hexagonal MgAu₂Al (space group P6₃/mmc) by BLYP => theoretical Eg 0.0 eV
orthorhombic Cd₂TiSe₂S₂ (space group Fmm2) by hybrid DFT (HSE06) => theoretical Eg 2.1 eV
infinite-layer CaCuO₂, under biaxial strain of +1.6% in the (110) plane by hybrid DFT (HSE06) => theoretical Eg 0.0 eV; vs experimental value: unstrained CaCuO2 (P4/mmm): band gap = 1.5 eV
monoclinic ScAu₆Zn (space group C2/m), ordered P4/mmm structure by hybrid DFT (HSE06) => theoretical Eg 0.0 eV
orthorhombic CdZr₃N (space group Cmcm) by r2SCAN+D3(BJ)-ATM => theoretical Eg 0.0 eV
B2Al2PAs3 (space group Cm) by mTASK => theoretical Eg 1.3 eV
tetragonal Ti₄RuPd (space group P4/mmm), under biaxial strain of -1% in the (001) plane by HISS => theoretical Eg 0.0 eV
monoclinic Sr₂CoReO₆ (space group P2₁/c) by hybrid DFT (HSE06) => theoretical Eg 1.0 eV
CsCaI2Cl (space group P4/mmm) by hybrid DFT (HSE06) => theoretical Eg 5.0 eV
Cu2AlGaS4 (space group I-4) by r2SCAN+D4 => theoretical Eg 1.7 eV
HfZr3S8 (space group R-3m) by TPSSh (remark: doubtful: the step to a band edge, which was taken from another method's bands, may not hold here) => theoretical Eg 1.5 eV
rhombohedral ZnPtF₆ (space group R3̄) by hybrid DFT (HSE06) => theoretical Eg 4.4 eV